Calculated properties

Q: What does HSE06 give for an arsenic substitutional on gallium in non-crystalline In0.1429Ga0.1429Zn0.1429O0.5714 (site average) (remark: this method missed its lab check; a learned potential made the glass; only 2 of 6 sites gave a value)?
A: The vertical charge transition level above the VBM, charge +1 to 0 is 2.95 eV and the E_CBM − ε_vert(+1→0) is -0.22 eV.

Q: What does r2SCAN+rVV10 shifted to the HSE06 gap give for RaGa2Po4 [I422]?
A: The calculated energy difference ΔE (absorption onset minus band gap) is 1.27 eV, the optical absorption edge at 10 μm⁻¹ (direct transitions only) is 2.03 eV, the direct absorption coefficient at 589 nm is 19 per μm and the ideal solar cell efficiency for a 0.5 μm thick absorber with direct absorption only is 5.0 %.

Q: What does r2SCAN give for Mg7Ag [Fm-3m]?
A: The DOS at EF is 0.46 per eV per atom.

Q: What does r2SCAN give for Fe4NiPt5 [P4/mmm, no. 123]?
A: The magnetic moment per atom is 1.55 μB/atom.

Q: What does PBEsol give for ordered CdS0.75Se0.25 [I4/mmm, no. 139] ([100] axis strained uniaxially by -1%)?
A: The density of electronic states g(E) within roughly 0.2 eV on either side of the Fermi level is 0.148 states/eV per atom, the energy difference ΔE with respect to the unstrained lattice is 0.726 meV per atom and the σ (uniaxial, tension positive) is -1.155 GPa.

Q: What does r2SCAN give for W2SnS5Te [Cm, no. 8] (remark: doubtful: it includes the strain energy of another functional's geometry)?
A: The formation energy per atom is -0.46 eV/atom.

Q: What does r2SCAN give for Ba2InGaO5 [Cm, no. 8]?
A: The harmonic mean of the directional hole effective masses is 3.282 m0.

Q: What does r2SCAN+rVV10 give for Na2Cu2Te3 [C2/m, no. 12]?
A: The ρ × λ (worst axis) is 163 ×10⁻¹⁶ Ω m².

Q: What does HSE06 + SOC give for negative charge carriers (e⁻) in ordered In0.125Al0.875N [Cm, no. 8]?
A: The thermopower at 900 K for a doping level of 1e+18 cm⁻³ is -481 μV K⁻¹, the thermopower at 900 K for a doping level of 1e+19 cm⁻³ is -286 μV K⁻¹ and the thermopower at 900 K for a doping level of 1e+20 cm⁻³ is -116 μV K⁻¹.

Q: What does r2SCAN+DMFT at 600 K with a fixed double counting give for ZrNb3Mn6Si2 [P3m1] (double counting: fixed, bands: r2scan, kelvin: 600)?
A: The percentage of magnetic-ion-derived states at the poorer edge of the DMFT gap Eg, reported as 0 if Eg is zero or set by a wide band is 0.00 %.

Q: What does r2SCAN + SOC give for Tl4Pa3SbO12 [Im-3m, no. 229]?
A: The SOC-induced split-off energy of the valence band is 0.036 eV, the valence-band spin splitting is 0.00 meV, the α (VB spin splitting) is 0.00 eV Å, the conduction-band spin splitting is 0.00 meV and the coefficient α of the linear-in-k spin splitting in the conduction band is 0.00 eV Å.

Task: estimate the r2SCAN result for Ti6ZnGa [P4/mmm, no. 123] (remark: metallic, and in good metals electrons carry most of the heat).
Answer: bulk modulus divided by modulus of rigidity 1.74, longitudinal speed of sound 6.01 km s⁻¹, transverse speed of sound 3.43 km s⁻¹, average acoustic velocity 3.81 km s⁻¹, Debye temperature 449 K and minimum lattice thermal conductivity 1.1 W/(m·K)